Simulation summary

Mo₂TaB₂ (No. 127); r2SCAN; conventional cell volume (10 atoms): 118.1 Å³
IrSc₆O₁₂ (No. 148); r2SCAN; conventional cell volume (hexagonal axes, 57 atoms): 644.7 Å³
Hf₂O₆Se (No. 14); HSE06; volume of the unit cell: 419.8 Å³; number of formula units Z: 4
AlIn₂Sc₃N₆ (No. 12); PBE; unit cell volume: 277.0 Å³; number of atoms in the cell: 24; volume per atom: 11.54 Å³
TaNbCN (C2/m); r2SCAN; volume of the conventional unit cell (16 atoms): 176.9 Å³
Hf2ZrIr6Pt3 (C2/m); SCAN+rVV10; unit cell volume: 358.2 Å³; number of atoms in the cell: 24
GaInAuTi (No. 47); HSE06; cell volume: 70.35 Å³; number of atoms in the cell: 4; volume per atom: 17.59 Å³
AlMo₂W (No. 40); PET-MAD-S 1.6 (machine-learned potential); cell volume V (16 atoms): 244.7 Å³; volume per atom: 15.29 Å³
NiNb₃Si₃ (No. 12); r2SCAN; unit cell volume: 415.2 Å³; number of formula units Z: 4
Rh₃Te₂ (No. 155); PBEsol; cell volume (hexagonal axes): 292.4 Å³; number of atoms in the cell: 15
AlRhTcSi (No. 51); r2SCAN; volume of the conventional unit cell: 103.9 Å³; number of formula units Z: 2
PdCo₃Ni₂ (No. 187); PBEsol; unit cell volume: 67.57 Å³; number of atoms in the cell: 6